Calculated properties

formula & symmetry & theory & remark & result \\
\hline
Ag$_{2}$CrO$_{4}$ & Fd-3m, No. 227 & DFT (r2SCAN) & - & unit-cell volume (56 atoms) 726.9 Å³; volume per atom 12.98 Å³ \\
SnSiS$_{4}$ & C2, No. 5 & PBEsol+D3 & doubtful: it relaxed to a cell whose proportions differ from the given one's by over 8% & unit-cell volume 591.0 Å³; number of formula units Z 4 \\
NbSe2 & R-3m & r²SCAN+D4 & - & unit-cell volume (hexagonal axes, Z = 3) 205.6 Å³; volume per atom 22.84 Å³ \\
Rb3RhH6 & Fm-3m & mBEEF & - & unit-cell volume 687.7 Å³; number of formula units Z 4 \\